Calculated properties

compound & space group & system & method & remark & mean of the two principal surface stresses (tension positive) [N/m] \\
\hline
AlFO4Sr3(1 0 0) & I4/mcm, tetragonal & Sr-terminated, with 2 O beneath & DFT-r2SCAN & The ionisation energy lies outside the usual range, so it may be wrong; The electron affinity lies outside the usual range, so it may be wrong & 0.8 \\
CuDyPb(10-10) & P6_3mc, hexagonal & CuPb-terminated, with 2 Dy beneath & DFT-r2SCAN & - & 0.9 \\
CdHgTe2(1 0 0) & Pmn2_1, orthorhombic & CdHgTe2-terminated, with CdHgTe2 beneath & r2SCAN+rVV10 & - & 0.3 \\
RhZr(0 0 1) & Pnma, orthorhombic & Zr-terminated, with Rh beneath & DFT-r2SCAN & - & 2.5 \\
La3ScTe6Y2(1 1 -2) & C2/m, monoclinic & La3ScTe6Y2-terminated, with La3ScTe6Y2 beneath & r2SCAN+rVV10 & - & 2.2 \\
Al2TaTi3(10-10) & P-3m1, trigonal & TiAl-terminated, with TiTa beneath & DFT-r2SCAN & - & 2.2 \\
B2Co2Nd(1 0 1) & I4/mmm, tetragonal & B-terminated, with Co beneath & DFT-r2SCAN & - & 1.0 \\
GaO5V2(0 1 0) & P-1, triclinic & terminated by 2 O, with 2 O and GaVO2 beneath & DFT-r2SCAN & - & 3.1 \\
Au4Ho(1 0 1) & I4/m, tetragonal & Au-terminated, with Au and Ho beneath & DFT-r2SCAN & - & 1.3 \\
Mo6Se8Y(01-12) & R-3, rhombohedral & Se-terminated, with a half-occupied layer of Se and Mo beneath & DFT-r2SCAN & - & 0.9 \\
CrMnS4Zn(0 1 1) & Imma, orthorhombic & terminated by a half-occupied layer of Cr, with Zn beneath & DFT-r2SCAN & - & -0.3 \\
L10 InMg(0 0 1) & - & terminated by a half-occupied layer of In, with Mg beneath & DFT-r2SCAN & - & 1.2 \\
B2CCo2Tm(1 1 2) & I4/mmm, tetragonal & B-terminated, with TmCo2C beneath & DFT-r2SCAN & - & 0.7 \\
Bi2CuKS4(1 3 0) & Cmc2_1, orthorhombic & Cu-terminated, with K beneath & DFT-r2SCAN & - & -0.2 \\
Ag2ZrF6 & P42/mnm & (110) surface, ending in F over 2 F & DFT-r2SCAN & - & 0.6 \\
In2OSc4(0 0 1) & I4/mmm, tetragonal & Sc-terminated, with In beneath & DFT-r2SCAN & - & 0.3 \\